First-principles data

crystal & symmetry & theory & remark & result \\
\hline
Hf$_2$ZrPd & P4/mmm & r2SCAN meta-GGA & - & cell volume (4 atoms) 80.72 Å³ \\
D022 VPt$_3$ & - & PET-OMat-S (machine-learned potential) & - & unit-cell volume 119.5 Å³; number of formula units Z 2 \\
Co$_4$Ni & I4/m & r²SCAN+rVV10 & - & conventional cell volume (10 atoms) 105.9 Å³ \\
Nb$_3$VCr$_2$Co$_2$ & Cmcm & PET-OMat-S (machine-learned potential) & - & volume of the unit cell (32 atoms) 450.1 Å³ \\
HgCdTi$_2$O$_6$ & Pmn2$_1$ & r2SCAN meta-GGA & - & unit cell volume 224.8 Å³; number of atoms in the cell 20; volume per atom 11.24 Å³ \\
Fe6CuSn4 & R-3m & DFT (PBEsol) & - & unit cell volume (hexagonal axes) 493.0 Å³; number of formula units Z 3 \\
SrMgCuP$_2$ & P3m1 & DFT (PBEsol) & - & cell volume V (Z = 1) 102.4 Å³ \\
ZnGa$_2$SiN$_4$ & I$\bar{4}$2m & PET-MAD-S 1.6 (machine-learned potential) & - & unit cell volume (Z = 2) 172.6 Å³ \\
RbAuS$_2$ & Pmmm & PET-OMat-S (machine-learned potential) & - & conventional cell volume 118.0 Å³; number of formula units Z 1; volume per atom 29.50 Å³ \\
CdMg$_3$Se$_2$STe & Cm & r2SCAN meta-GGA & - & unit cell volume 441.6 Å³; number of formula units Z 2 \\
Ba$_3$YFeO$_6$ & R$\bar{3}$c & PBE+U & - & cell volume (hexagonal axes) 1093 Å³; number of formula units Z 6 \\
Ag2SnS2Cl2 & R-3m & r2SCAN meta-GGA & - & unit-cell volume (hexagonal axes) 509.5 Å³; number of atoms in the cell 21 \\
C15 Laves phase CeRh$_2$ & - & DFT (PBE) & - & volume of the unit cell (Z = 8) 433.2 Å³ \\
double perovskite Ba$_2$YOsO$_6$ & - & r2SCAN meta-GGA & - & cell volume (40 atoms) 586.8 Å³ \\
SrNi$_4$Sn$_6$ & I$\bar{4}$2m & r2SCAN meta-GGA & - & unit cell volume (Z = 2) 438.7 Å³ \\
Mn$_4$Si$_3$Ge & R3 & r2SCAN meta-GGA & doubtful & unit cell volume (hexagonal axes) 293.0 Å³; number of atoms in the cell 24; volume per atom 12.21 Å³ \\
caesium oxide (Cs$_2$O) & Pnnm & DFT (PBEsol) & - & unit cell volume (6 atoms) 189.3 Å³ \\
SrCdZn$_3$Se$_5$ & P2$_1$3 & r²SCAN+rVV10 & - & unit cell volume 988.8 Å³; number of atoms in the cell 40 \\
Ni2Rh & Immm & DFT (PBE) & - & cell volume V 73.02 Å³; number of formula units Z 2 \\
Ca$_2$BiSbO$_6$ & P2$_1$/c & r2SCAN meta-GGA & - & unit-cell volume (20 atoms) 272.8 Å³ \\
LiInSnO4 & Pmc21 & DFT (PBE) & - & volume of the unit cell (Z = 2) 175.7 Å³ \\
Cu2Mn2GeS5 & C2 & r2SCAN meta-GGA & - & cell volume 387.4 Å³; number of atoms in the cell 20; volume per atom 19.37 Å³ \\
SrCa$_4$Mg & P4/mmm & HSE06 hybrid DFT & - & cell volume 252.0 Å³; number of atoms in the cell 6 \\
baddeleyite-type TiO2 & P21/c & PET-OMAD-S (machine-learned potential) & - & cell volume 114.4 Å³; number of formula units Z 4; volume per atom 9.533 Å³ \\